Calculations on ScGe(001) (Cmcm) deposited on Ta$_3$N$_5$(001) (Cmcm) with r²SCAN+rVV10 with HSE06 band edges (remark: this method failed a lab check: a barrier's change between two metals on one substrate) yield an n-type SBH of 0.538 eV and a p-type SBH of 1.70 eV.
Calculations on Fm-3m Au(111) on P21/c SrBiO3(011) with r²SCAN+rVV10 with HSE06 band edges (remark: this method failed a lab check: a barrier's change between two metals on one substrate) yield an n-type SBH of 0.426 eV and a p-type SBH of 0.663 eV.
Calculations on amorphous Al$_{0.8}$Si$_{0.2}$O$_{1.37}$N$_{0.15}$ in contact with GaAs with r²SCAN with hybrid band edges (remark: a learned potential made the glass; this method failed its lab check) yield a conduction band discontinuity (barrier for electrons) of 2.447 eV and a valence band discontinuity (barrier for holes) of 3.341 eV.
With r²SCAN with HSE06 band edges, we obtain for Be on InGaAs2(001) (remark: this method failed a lab check: a barrier's change between two contacts on one III–V crystal; this method failed a lab check: a barrier's change between two nitrides or other such compounds on Si or Ge) an n-type SBH of -0.17 eV and a p-type SBH of 0.68 eV.